r²SCAN+rVV10 run on Sr2CaMgSe4 (space group P2/m) finished: phonon free energy Fph(50 K) = 25 meV atom⁻¹, phonon free energy Fph(100 K) = 20 meV atom⁻¹, phonon free energy Fph(200 K) = -2 meV atom⁻¹, phonon free energy Fph(298 K) = -36 meV atom⁻¹, phonon free energy Fph(600 K) = -182 meV atom⁻¹, phonon free energy Fph(1000 K) = -437 meV atom⁻¹
DFT-r2SCAN run on BaRh(BO3)2 (space group R-3) finished: phonon free energy Fph(50 K) = 92 meV atom⁻¹, phonon free energy Fph(100 K) = 91 meV atom⁻¹, phonon free energy Fph(200 K) = 82 meV atom⁻¹, phonon free energy Fph(298 K) = 67 meV atom⁻¹, phonon free energy Fph(600 K) = -10 meV atom⁻¹, phonon free energy Fph(1000 K) = -163 meV atom⁻¹
r²SCAN+rVV10 run on stannite Ag2CdSnS4 finished: phonon free energy Fph(50 K) = 30 meV atom⁻¹, phonon free energy Fph(100 K) = 23 meV atom⁻¹, phonon free energy Fph(200 K) = -2 meV atom⁻¹, phonon free energy Fph(298 K) = -37 meV atom⁻¹, phonon free energy Fph(600 K) = -187 meV atom⁻¹, phonon free energy Fph(1000 K) = -446 meV atom⁻¹
DFT-r2SCAN run on NiHf2S4 (space group Cm) finished: phonon free energy Fph(50 K) = 40 meV atom⁻¹, phonon free energy Fph(100 K) = 37 meV atom⁻¹, phonon free energy Fph(200 K) = 22 meV atom⁻¹, phonon free energy Fph(298 K) = -3 meV atom⁻¹, phonon free energy Fph(600 K) = -120 meV atom⁻¹, phonon free energy Fph(1000 K) = -335 meV atom⁻¹
DFT-r2SCAN run on Li4Ga3Si3O12Cl (space group P-43n) finished: phonon free energy Fph(50 K) = 83 meV atom⁻¹, phonon free energy Fph(100 K) = 82 meV atom⁻¹, phonon free energy Fph(200 K) = 74 meV atom⁻¹, phonon free energy Fph(298 K) = 60 meV atom⁻¹, phonon free energy Fph(600 K) = -15 meV atom⁻¹, phonon free energy Fph(1000 K) = -168 meV atom⁻¹
r²SCAN+U run on CoB2O4 (space group C2/c) finished: phonon free energy Fph(50 K) = 112 meV atom⁻¹, phonon free energy Fph(100 K) = 112 meV atom⁻¹, phonon free energy Fph(200 K) = 108 meV atom⁻¹, phonon free energy Fph(298 K) = 99 meV atom⁻¹, phonon free energy Fph(600 K) = 47 meV atom⁻¹, phonon free energy Fph(1000 K) = -71 meV atom⁻¹
DFT-r2SCAN run on scheelite EuVO4 finished: phonon free energy Fph(50 K) = 69 meV atom⁻¹, phonon free energy Fph(100 K) = 67 meV atom⁻¹, phonon free energy Fph(200 K) = 58 meV atom⁻¹, phonon free energy Fph(298 K) = 41 meV atom⁻¹, phonon free energy Fph(600 K) = -47 meV atom⁻¹, phonon free energy Fph(1000 K) = -218 meV atom⁻¹
DFT-r2SCAN run on SrGeWO6 (space group P312) finished: phonon free energy Fph(50 K) = 69 meV atom⁻¹, phonon free energy Fph(100 K) = 67 meV atom⁻¹, phonon free energy Fph(200 K) = 57 meV atom⁻¹, phonon free energy Fph(298 K) = 40 meV atom⁻¹, phonon free energy Fph(600 K) = -48 meV atom⁻¹, phonon free energy Fph(1000 K) = -220 meV atom⁻¹
r²SCAN+U run on CoCrV4O12 (space group P1) finished: phonon free energy Fph(50 K) = 74 meV atom⁻¹, phonon free energy Fph(100 K) = 72 meV atom⁻¹, phonon free energy Fph(200 K) = 63 meV atom⁻¹, phonon free energy Fph(298 K) = 46 meV atom⁻¹, phonon free energy Fph(600 K) = -39 meV atom⁻¹, phonon free energy Fph(1000 K) = -205 meV atom⁻¹
DFT-r2SCAN run on FeN2 (space group Pnnm) finished: phonon free energy Fph(50 K) = 93 meV atom⁻¹, phonon free energy Fph(100 K) = 93 meV atom⁻¹, phonon free energy Fph(200 K) = 89 meV atom⁻¹, phonon free energy Fph(298 K) = 80 meV atom⁻¹, phonon free energy Fph(600 K) = 20 meV atom⁻¹, phonon free energy Fph(1000 K) = -111 meV atom⁻¹
DFT-r2SCAN run on CuMnSnS4 (space group Imma) finished: phonon free energy Fph(50 K) = 37 meV atom⁻¹, phonon free energy Fph(100 K) = 34 meV atom⁻¹, phonon free energy Fph(200 K) = 18 meV atom⁻¹, phonon free energy Fph(298 K) = -8 meV atom⁻¹, phonon free energy Fph(600 K) = -130 meV atom⁻¹, phonon free energy Fph(1000 K) = -351 meV atom⁻¹
DFT-r2SCAN run on SnGe4O9 (space group C2) finished: phonon free energy Fph(50 K) = 74 meV atom⁻¹, phonon free energy Fph(100 K) = 72 meV atom⁻¹, phonon free energy Fph(200 K) = 62 meV atom⁻¹, phonon free energy Fph(298 K) = 46 meV atom⁻¹, phonon free energy Fph(600 K) = -39 meV atom⁻¹, phonon free energy Fph(1000 K) = -206 meV atom⁻¹
r²SCAN+rVV10 run on fluorite-type BaCl2 finished: phonon free energy Fph(50 K) = 22 meV atom⁻¹, phonon free energy Fph(100 K) = 17 meV atom⁻¹, phonon free energy Fph(200 K) = -8 meV atom⁻¹, phonon free energy Fph(298 K) = -44 meV atom⁻¹, phonon free energy Fph(600 K) = -200 meV atom⁻¹, phonon free energy Fph(1000 K) = -466 meV atom⁻¹
DFT-r2SCAN run on NbO2F (space group Cc) finished: phonon free energy Fph(50 K) = 63 meV atom⁻¹, phonon free energy Fph(100 K) = 62 meV atom⁻¹, phonon free energy Fph(200 K) = 51 meV atom⁻¹, phonon free energy Fph(298 K) = 33 meV atom⁻¹, phonon free energy Fph(600 K) = -60 meV atom⁻¹, phonon free energy Fph(1000 K) = -239 meV atom⁻¹
r²SCAN+rVV10 run on MgInGaSe4 (space group I-4) finished: phonon free energy Fph(50 K) = 29 meV atom⁻¹, phonon free energy Fph(100 K) = 24 meV atom⁻¹, phonon free energy Fph(200 K) = 2 meV atom⁻¹, phonon free energy Fph(298 K) = -31 meV atom⁻¹, phonon free energy Fph(600 K) = -174 meV atom⁻¹, phonon free energy Fph(1000 K) = -424 meV atom⁻¹
r²SCAN+rVV10 run on AsSeS (space group P2_1) finished: phonon free energy Fph(50 K) = 30 meV atom⁻¹, phonon free energy Fph(100 K) = 24 meV atom⁻¹, phonon free energy Fph(200 K) = 0.0 meV atom⁻¹, phonon free energy Fph(298 K) = -35 meV atom⁻¹, phonon free energy Fph(600 K) = -184 meV atom⁻¹, phonon free energy Fph(1000 K) = -440 meV atom⁻¹